Compound; Symmetry; System; Theory; Remark; Result; lab value
2H delafossite CoAgO2; -; for T = 300 K; r²SCAN+U; -; "median heat-carrier speed in the least thermally conductive direction 3.7 km/s; median lifetime of heat-carrying phonons along the direction of lowest thermal conductivity 29 ps"; -
FePdCu; C2/m; -; r2SCAN; -; D(E_F) 0.47 per eV per atom; -
Sn3Cd2O8; C2/m; -; r²SCAN+D3(BJ); -; formation energy -1.7 eV per atom; -
TiPdCu2Zn; P21/m; -; r2SCAN; -; "magnetization 0.045 T; P(E_F) 40 %"; -
Cd2MgO3; P-3m1; (0001) in-plane biaxial strain of -0.75%; M08-HX; -; calculated bandgap 5.3 eV; -
LuPt2Si; Pnma; -; r2SCAN; -; "reflectivity at 450 nm 47 %; reflectivity at 550 nm 48 %; reflectivity at 633 nm 50 %; reflectivity at 650 nm 49 %"; -
Mg2SnNa2Te4; C2/m; -; LDA; doubtful; hole effective mass m_h* harmonically averaged over directions 0.421 m_e; -
ilmenite-type NbLiO3; -; -; r2SCAN; -; "pressure coefficient of the highest-frequency mode 2.4 cm-1/GPa; Grüneisen parameter of the highest-frequency mode 0.25; minimum Grüneisen coefficient of vibrational modes with wavenumbers of at least 50 cm-1 0.25; incompressibility 84 GPa"; NbLiO3 (R3c): bulk modulus 112 GPa